Simulation summary

HSE06 gives ordered Ga0.2Al0.8As0.5P0.5 (C2) a volume of the unit cell of 867.2 Å³ and a number of atoms in the cell of 40.
r²SCAN predicts that Ga3Al2P4Sb (Cm) has a conventional cell volume of 437.7 Å³ and a number of atoms in the cell of 20.
PET-OMat-S (machine-learned potential) gives Al3As2Sb (P3m1) a volume of the unit cell of 154.1 Å³ and a number of atoms in the cell of 6.
PBE+D3 gives wurtzite ZnS (P63mc) a volume of the unit cell (Z = 2) of 77.80 Å³.
PET-OMAD-S (machine-learned potential) predicts that Pb2SnTiO6 (Amm2) has a unit cell volume (Z = 2) of 261.6 Å³ and a volume per atom of 13.08 Å³.
r²SCAN gives La2Y2O5 (R-3m) a unit cell volume (hexagonal axes, 27 atoms) of 409.6 Å³.
r²SCAN predicts that ScAlSiO5 (P-1) has a volume of the unit cell of 864.8 Å³ and a number of atoms in the cell of 80.
GGA-PBEsol gives TaAsTe (Immm) a unit cell volume of 245.7 Å³ and a number of formula units Z of 4.